r2SCAN predicts that Ti4V2Zn3C3 (C2/c) has a Ti 3d PDOS per atom integrated over occupied states of 2.9, a barycentre of the filled part of the Ti 3d band referenced to the Fermi energy of -2.23 eV, a V 3d PDOS per atom integrated over occupied states of 3.9, a barycentre of the filled part of the V 3d band referenced to the Fermi energy of -2.21 eV, a Zn 3d PDOS per atom integrated over occupied states of 9.9 and a barycentre of the filled part of the Zn 3d band referenced to the Fermi energy of -6.91 eV.

r2SCAN+rVV10 predicts that Hf3AlN (001) (Cmcm) grown on AlGaN2 (100) (Pmc2_1) [wurtzite (11-20)] (remark: this method failed a lab check: work of separation) has a work per unit area to separate the interface into two free surfaces of 2.61 J/m^2.

r2SCAN+U gives SrMnPuO6 (P-31c) a magnitude of the Mn spin magnetic moment with spin-orbit coupling of 2.59 Bohr magnetons, a magnitude of the Pu spin magnetic moment with spin-orbit coupling of 2.00 Bohr magnetons and a total spin moment (SOC included) of 4.89 μB per formula unit.

r2SCAN+rVV10 shifted to the HSE06 gap gives C7H2NBr2Cl (P2_1/m) a refractive index (589 nm, 41° from c) of 1.58, a RI at 589 nm (along b) of 2.04 and an index of refraction at 589 nm along a principal axis tilted 44° from a of 2.23.

r2SCAN+U gives MnGaF5·2H2O (Imma) a vib. free energy (50 K) of 134 meV/atom, a vib. free energy (100 K) of 132 meV/atom, a vib. free energy (200 K) of 123 meV/atom, a vib. free energy (298 K) of 107 meV/atom, a vib. free energy (600 K) of 25 meV/atom and a vib. free energy (1000 K) of -132 meV/atom.

r2SCAN gives ZrRuIrAl (F-43m) an energy above the hull (EAH) of 0.0 meV/atom, a cohesive energy of 6.65 eV/atom, a mass density of 11.02 g cm⁻³ and a ΔEf with SOC of -0.962 eV/atom.

r2SCAN + spin-orbit coupling gives n-type conduction in CdSnGeAsP (P1) (remark: The undoped crystal's own electrons and holes change the coefficient by 10 μV/K or more up to 10²⁰ per cm³ at 300 K, up to 10²⁰ at 600 K and up to 10²⁰ at 900 K, and the second set's often at heavier doping and lower temperature too. Those values hang on the overlap, and on giving electrons and holes the same relaxation time. r2SCAN can close a real gap. HSE06 gives these bands a gap of 0.04 eV) a 900 K Seebeck coefficient when doped to 1e+18 carriers per cubic centimeter of -37 μV K⁻¹, a 900 K Seebeck coefficient when doped to 1e+19 carriers per cubic centimeter of -42 μV K⁻¹, a 900 K Seebeck coefficient when doped to 1e+20 carriers per cubic centimeter of -86 μV K⁻¹ and a 900 K Seebeck coefficient when doped to 1e+21 carriers per cubic centimeter of -82 μV K⁻¹.

r2SCAN+rVV10 gives Ta2SiTe2Se2 (P21/c) a net magnetic moment μ of 0.00 Bohr magnetons per atom.

r2SCAN gives zircon-type holmium vanadate (temperature: 600 K) a cubic-to-harmonic force ratio in percent at classical thermal displacements of 19, a percentage contribution of four-phonon processes to the scattering of heat-carrying phonons of 12 and a percentage of κ_lat carried by phonon coherences of 12.

r2SCAN+rVV10 predicts that the Ca (001)–YB2 (10−11) (aluminium diboride type) interface has a reversible work per unit area to separate the interface into two free surfaces of 1.68 J/m^2, a Wad (capped at 2γ_metal) of 1.10 J/m^2, a Young's contact angle of 0 degrees and an interface spacing of 2.27 Å.

r2SCAN predicts that HfNiGa (P-62m) (remark: metallic, and in good metals electrons carry most of the heat) has a Pugh's ratio B/G of 1.77, a speed of sound (longitudinal) of 5.05 km/s, a shear wave velocity of 2.87 km/s, a Debye sound velocity vD of 3.19 km/s, a θD of 383 K and a κ_min of 0.98 W/(m K).

r2SCAN+rVV10 with HSE06 band edges gives Se on Cd's site in Cd3SeS2 (Fdd2) (site 16b at 0.01 0.08 0.5) a (−1/−2) thermodynamic transition level above the valence band edge of 1.88 eV and a (−1/−2) thermodynamic transition level below the conduction band edge of 0.01 eV.